{"compound": "CsNaPdAs2", "space_group": "Cmcm", "method": "r2SCAN+rVV10 shifted to the HSE06 gap", "theoretical optical absorption onset relative to Eg [eV]": 0.10, "direct absorption onset at α = 10 μm⁻¹ [eV]": 1.58, "direct absorption coefficient at 589 nm [per μm]": 41, "ideal solar cell efficiency for a 0.5 μm thick absorber with direct absorption only [%]": 30.0}
{"compound": "C13H11Cl2NO4", "space_group": "P-1", "method": "r2SCAN+rVV10 shifted to the HSE06 gap", "theoretical optical absorption onset relative to Eg [eV]": 0.09, "direct absorption onset at α = 10 μm⁻¹ [eV]": 2.49, "direct absorption coefficient at 589 nm [per μm]": 0.00, "ideal solar cell efficiency for a 0.5 μm thick absorber with direct absorption only [%]": 7.5}
{"compound": "CsKPdBr4", "space_group": "#47", "method": "r2SCAN+rVV10 shifted to the HSE06 gap", "theoretical optical absorption onset relative to Eg [eV]": 0.94, "direct absorption onset at α = 10 μm⁻¹ [eV]": 3.84, "direct absorption coefficient at 589 nm [per μm]": 0.00, "ideal solar cell efficiency for a 0.5 μm thick absorber with direct absorption only [%]": 1.4}
{"compound": "HgPu2Br6", "space_group": "#12", "method": "r2SCAN+rVV10 shifted to the HSE06 gap", "theoretical optical absorption onset relative to Eg [eV]": 0.09, "direct absorption coefficient at 589 nm [per μm]": 1.1, "ideal solar cell efficiency for a 0.5 μm thick absorber with direct absorption only [%]": 15.9}
{"compound": "Cu3VTe2Se2", "space_group": "#35", "method": "r2SCAN shifted to the HSE06 gap", "theoretical optical absorption onset relative to Eg [eV]": 0.54, "direct absorption onset at α = 10 μm⁻¹ [eV]": 1.96, "direct absorption coefficient at 589 nm [per μm]": 29, "ideal solar cell efficiency for a 0.5 μm thick absorber with direct absorption only [%]": 18.0}
{"compound": "LiMnCl4", "space_group": "#2", "method": "r2SCAN+U+rVV10 shifted to the HSE06 gap", "theoretical optical absorption onset relative to Eg [eV]": 0.08, "direct absorption onset at α = 10 μm⁻¹ [eV]": 2.84, "direct absorption coefficient at 589 nm [per μm]": 0.00, "ideal solar cell efficiency for a 0.5 μm thick absorber with direct absorption only [%]": 12.6}
{"compound": "Gd2PbAt2", "space_group": "P-3m1", "method": "r2SCAN+rVV10 shifted to the HSE06 gap", "theoretical optical absorption onset relative to Eg [eV]": 0.50, "direct absorption onset at α = 10 μm⁻¹ [eV]": 0.90, "direct absorption coefficient at 589 nm [per μm]": 20, "ideal solar cell efficiency for a 0.5 μm thick absorber with direct absorption only [%]": 4.7}
{"compound": "Rb3Ru2O6", "space_group": "R3", "method": "r2SCAN shifted to the HSE06 gap", "theoretical optical absorption onset relative to Eg [eV]": 0.00, "direct absorption onset at α = 10 μm⁻¹ [eV]": 1.59, "direct absorption coefficient at 589 nm [per μm]": 0.19, "ideal solar cell efficiency for a 0.5 μm thick absorber with direct absorption only [%]": 24.4}
{"compound": "Cs2MnPo2", "space_group": "#72", "method": "r2SCAN+rVV10 shifted to the HSE06 gap", "theoretical optical absorption onset relative to Eg [eV]": 0.22, "direct absorption onset at α = 10 μm⁻¹ [eV]": 2.98, "direct absorption coefficient at 589 nm [per μm]": 0.00, "ideal solar cell efficiency for a 0.5 μm thick absorber with direct absorption only [%]": 9.7}
{"compound": "Na3Ni2GaO6", "space_group": "#12", "method": "r2SCAN+U shifted to the HSE06 gap", "theoretical optical absorption onset relative to Eg [eV]": 0.12, "direct absorption onset at α = 10 μm⁻¹ [eV]": 3.30, "direct absorption coefficient at 589 nm [per μm]": 0.00, "ideal solar cell efficiency for a 0.5 μm thick absorber with direct absorption only [%]": 12.4}
{"compound": "CsZnPuSe3", "space_group": "#63", "method": "r2SCAN+rVV10 shifted to the HSE06 gap", "theoretical optical absorption onset relative to Eg [eV]": 0.58, "direct absorption onset at α = 10 μm⁻¹ [eV]": 2.77, "direct absorption coefficient at 589 nm [per μm]": 0.00, "ideal solar cell efficiency for a 0.5 μm thick absorber with direct absorption only [%]": 9.5}
{"compound": "Na3Nd2TmTe6", "space_group": "#12", "method": "r2SCAN+rVV10 shifted to the HSE06 gap", "remark": "4f levels left out", "theoretical optical absorption onset relative to Eg [eV]": 0.99, "direct absorption onset at α = 10 μm⁻¹ [eV]": 2.81, "direct absorption coefficient at 589 nm [per μm]": 0.00, "ideal solar cell efficiency for a 0.5 μm thick absorber with direct absorption only [%]": 5.8}